Calculated properties

At the r2SCAN+rVV10 level, CaZnBi2 (P4/nmm) shows a unit cell volume (8 atoms) of 216.9 Å³.
According to PET-OMAD-S (machine-learned potential), Lu2Ge2Te7 (C2/m) has a volume of the unit cell of 781.1 Å³, a number of atoms in the cell of 22 and a volume per atom of 35.50 Å³.
At the bond-order (force field) level, wurtzite CdTe (P6_3mc) shows a cell volume of 136.3 Å³ and a number of formula units Z of 2.
According to DFT (r2SCAN), AgHfO(AsO4) (C2/c) has a unit-cell volume of 441.9 Å³ and a number of formula units Z of 4.
At the vdW-DF-cx level, TaC (P6_3/mmc) shows a volume of the unit cell of 266.6 Å³ and a number of atoms in the cell of 24.
According to hybrid DFT (HSE06), BaMgTe2 (Cmcm) has a cell volume V of 588.9 Å³ and a number of formula units Z of 4.
At the revTPSS level, YZr3N4 (Cmmm) shows a unit cell volume of 200.8 Å³ and a number of atoms in the cell of 16.
According to DFT-LDA, CdBi2 (P6/mmm) has a unit cell volume of 83.77 Å³ and a number of atoms in the cell of 3.
According to DFT (PBEsol), Mg2SeTe (R3m) has a unit-cell volume (hexagonal axes) of 354.9 Å³ and a number of atoms in the cell of 12.
According to r2SCAN+rVV10, Y2Ge3Te6 (C2/m) has a unit cell volume (22 atoms) of 664.0 Å³.
According to r2SCAN+rVV10, CoTiTe2 (Cmce) has a cell volume (Z = 8) of 725.1 Å³.
According to DFT (r2SCAN), AlTi4N5 (P4/nmm) has a volume of the conventional unit cell (Z = 2) of 185.4 Å³.
At the PBE+D3(BJ) level, cubic Mg2Sn shows a unit cell volume (12 atoms) of 305.5 Å³.
At the r2SCAN+D3(BJ) level, ZrRe3S5Te3 (P3m1) shows a volume of the unit cell of 256.1 Å³ and a number of formula units Z of 1.
According to DFT (r2SCAN), YRhSi (P2_1/c) has a unit cell volume (Z = 4) of 222.5 Å³.
According to SCAN, Al (Fm-3m) has a conventional cell volume (4 atoms) of 64.20 Å³.